At the HSE06 hybrid DFT level, Pb3CdSn2Se6 [Amm2] shows a cell volume of 669.4 Å³ and a number of atoms in the cell of 24.
According to r2SCAN meta-GGA, monoclinic Hf$_{4}$Ni$_{2}$PSb [Pm] has a cell volume (8 atoms) of 141.0 Å³.
At the r2SCAN meta-GGA level, cubic Cu$_{4}$IrTi [F$\bar{4}$3m] shows a cell volume of 298.6 Å³, a number of atoms in the cell of 24 and a volume per atom of 12.44 Å³.
At the r2SCAN meta-GGA level, rhombohedral NaO$_{8}$P$_{2}$Sb [R$\bar{3}$] shows a cell volume (hexagonal axes, Z = 3) of 464.8 Å³.
At the r2SCAN meta-GGA level, monoclinic As$_{4}$Ga$_{2}$Sr$_{3}$ [C2/c] shows a cell volume of 974.5 Å³, a number of atoms in the cell of 36 and a volume per atom of 27.07 Å³.
At the PET-MAD-S 1.6 (machine-learned potential) level, hexagonal Ag$_{2}$Au$_{3}$In$_{3}$ [P6$_{3}$/mcm] shows a cell volume of 335.2 Å³, a number of atoms in the cell of 16 and a volume per atom of 20.95 Å³.
According to Stillinger-Weber (force field), rhombohedral HgSe$_{3}$Te$_{2}$Zn$_{4}$ [R3m] has a cell volume (hexagonal axes, 30 atoms) of 772.8 Å³.
According to GGA-PBEsol, tetragonal aluminum tantalate [P$\bar{4}$2$_{1}$m] has a cell volume (12 atoms) of 127.2 Å³.
According to MACE-MPA-0 (machine-learned potential), monoclinic Cd$_{3}$Se$_{2}$Te$_{4}$Zn$_{3}$ [Cm] has a cell volume (24 atoms) of 744.6 Å³.
According to r2SCAN meta-GGA, rhombohedral AlGa$_{3}$N$_{2}$P$_{2}$ [R3m] has a cell volume (hexagonal axes) of 373.6 Å³, a number of formula units Z of 3 and a volume per atom of 15.57 Å³.
According to PBE0, cubic mercury telluride [F$\bar{4}$3m] has a cell volume of 282.0 Å³ and a number of atoms in the cell of 8.
At the PET-OMAD-S (machine-learned potential) level, cubic LiNa$_{3}$ [Fm$\bar{3}$m] shows a cell volume of 514.4 Å³ and a number of formula units Z of 4.
According to GFN1-xTB (tight binding), β-tin [I4$_{1}$/amd] has a cell volume of 88.91 Å³ and a number of atoms in the cell of 4.
At the SOGGA level, monoclinic AlAs$_{3}$In$_{3}$Sb [Pm] shows a cell volume of 224.5 Å³, a number of formula units Z of 1 and a volume per atom of 28.06 Å³.
At the GGA-PBE level, rhombohedral ClSbSn$_{2}$ [R$\bar{3}$m] shows a cell volume (hexagonal axes) of 368.1 Å³, a number of formula units Z of 3 and a volume per atom of 30.68 Å³.
At the GGA-PBEsol level, hexagonal Mo$_{2}$N$_{5}$Nb$_{3}$ [P$\bar{6}$m2] shows a cell volume of 103.6 Å³, a number of formula units Z of 1 and a volume per atom of 10.36 Å³.
According to r2SCAN meta-GGA, orthorhombic Bi$_{2}$MgSr$_{2}$ [Cmc2$_{1}$] has a cell volume (20 atoms) of 718.6 Å³.
At the PET-OMat-S (machine-learned potential) level, monoclinic C$_{4}$NbTaW$_{2}$ [P2/m] shows a cell volume (8 atoms) of 87.17 Å³ and a volume per atom of 10.90 Å³.
At the PET-OMAD-S+D3(BJ) (machine-learned potential) level, tetragonal CdMgTe$_{2}$ [P$\bar{4}$m2] shows a cell volume of 130.0 Å³, a number of atoms in the cell of 4 and a volume per atom of 32.51 Å³.
At the BEEF-vdW level, rhombohedral BiCsInNa [R3m] shows a cell volume (hexagonal axes) of 541.8 Å³, a number of atoms in the cell of 12 and a volume per atom of 45.15 Å³.
According to MS0, 4H-silicon carbide [P6$_{3}$mc] has a cell volume (8 atoms) of 82.95 Å³.
According to r2SCAN meta-GGA, hexagonal Ge$_{3}$MoTi$_{4}$ [P6$_{3}$22] has a cell volume (16 atoms) of 253.9 Å³.
At the LAK level, HfAu3 [Pmmn] shows a cell volume of 151.6 Å³ and a number of formula units Z of 2.
According to vdW-DF, NiAs-type BiRh [P6$_{3}$/mmc] has a cell volume (4 atoms) of 92.40 Å³.
According to PBE+D3, trigonal AsGa$_{2}$P [P3m1] has a cell volume of 89.20 Å³ and a number of formula units Z of 1.
At the MACE-MPA-0 (machine-learned potential) level, orthorhombic GeIr [Pnma] shows a cell volume (8 atoms) of 127.5 Å³.
According to GGA-PBEsol, rutile tin dioxide has a cell volume of 76.23 Å³, a number of formula units Z of 2 and a volume per atom of 12.71 Å³.
According to vdW-DF3-opt2, cubic HfO$_{4}$Zn$_{2}$ [Fd$\bar{3}$m] has a cell volume (Z = 8) of 657.9 Å³.
According to PET-OMAD-S (machine-learned potential), orthorhombic Al$_{4}$Ga$_{2}$La [Cmmm] has a cell volume (Z = 2) of 263.6 Å³.
At the MACE-MPA-0 (machine-learned potential) level, orthorhombic Nb$_{5}$Sn [Cmmm] shows a cell volume (Z = 2) of 224.4 Å³ and a volume per atom of 18.70 Å³.
At the r2SCAN meta-GGA level, orthorhombic GdPd$_{2}$Th [Amm2] shows a cell volume (Z = 2) of 189.5 Å³ and a volume per atom of 23.69 Å³.
At the r2SCANh level, trigonal calcium magnesium nitride [P$\bar{3}$m1] shows a cell volume of 64.95 Å³, a number of formula units Z of 1 and a volume per atom of 12.99 Å³.